DFT results

Q: What does r²SCAN give for N₃Sc₂Ti in I4/mmm?
A: The unscreened plasma energy ħω_pl is 5.0 eV, the rms Fermi velocity is 0.68 ×10⁶ m/s, the DOS at EF summed over both spin channels is 0.22 per eV per atom, the electron–phonon coupling constant λ is 0.44, the transport EPC parameter is 0.57 and the energy below which phonons contribute 50% of the transport coupling constant λtr is 33 meV.

Q: What does r²SCAN give for Ga₅In in P4/mmm?
A: The absorption cross section per unit volume of a small sphere in water from 400 to 700 nm is 2.0 μm²/μm³ and the absorption cross section per unit volume of a small sphere in water from 700 to 1350 nm is 0.69 μm²/μm³.

Q: What does rVV10 give for carbon dioxide in Pbcn ((100) plane strained biaxially by -2.25%, remaining dimensions unchanged)?
A: The hole effective mass (harmonic mean over directions) is 2.744 m₀, the strain energy Es is 1.139 meV atom⁻¹ and the direction-averaged in-plane stress σip (positive for tension) is -0.618 GPa.

Task: estimate the r2SCAN with HSE06 band edges result for the Oᵢ defect in barium digermanate in Cmce (remark: further charges may be stable).
Answer: (-2/0) CTL above the VBM 2.18 eV and (-2/0) CTL below the CBM 1.72 eV

Q: What does r2SCAN+U give for YMnF6 in C2/c (remark: the magnetic order is undecided)?
A: The net magnetization is 0.0 μB/atom.

Task: estimate the HSE result for C₂CdCsO₆ in C2/c.
Answer: largest unsigned sphere-projected magnetic moment among oxygen sites 0.12 Bohr magnetons

Task: estimate the r²SCAN result for AgSr₂Zn₃ in Cm.
Answer: absorption cross section per unit volume of a small sphere in water from 400 to 700 nm 22 μm²/μm³ and absorption cross section per unit volume of a small sphere in water from 700 to 1350 nm 5.6 μm²/μm³

Q: What does r²SCAN give for CuInSeS in R3m (at 300 K)?
A: The median MFP of heat-carrying phonons is 95 nm, the thermal-conductivity-weighted median phonon group velocity is 2.2 km s⁻¹ and the median relaxation time τ of the heat carriers is 43 ps.

Task: estimate the HSE03 result for SrPt2ZnAl in I-4m2.
Answer: density of states within about 0.2 eV of the Fermi energy 0.336 states/eV per atom

Task: estimate the r2SCAN+rVV10 result for F₉Sn₂Ta in P3̄m1.
Answer: volume per atom 17 Å³/atom

Q: What does r²SCAN give for BiGd₃O₃ in C2/m?
A: The stiffness matrix element C46 is 2.0 GPa.

Q: What does r2SCAN+rVV10 give for SrCl2·2H2O in C2/c?
A: The stiffness matrix element C46 is -0.8 GPa.